Computed values

- Ti2AlC MAX phase (P6_3/mmc, hexagonal), temperature: 300: self-consistent phonons (a learned potential corrected by PBEsol, on DFT's structure as the potential relaxed it when warm) lowest static phonon frequency in the supercell at 300 K from SCPH with a PBEsol-corrected machine-learning potential 61 1/cm, static SCPH frequency of the lowest cell-doubling mode at 300 K with a PBEsol-corrected potential 61 1/cm, static SCPH frequency of the lowest Γ-point optical mode at 300 K with a PBEsol-corrected potential 96 1/cm, anharmonicity score σ^A with nuclear quantum effects at T = 300 K from SCPH using an ML potential corrected to PBEsol 0.15, V(300 K) from SCPH with a PBEsol-corrected MLIP 13.75 Å³/atom, phonon free energy F_ph (300 K, SCPH, PBEsol-corrected machine-learning force field) 42.7 meV atom⁻¹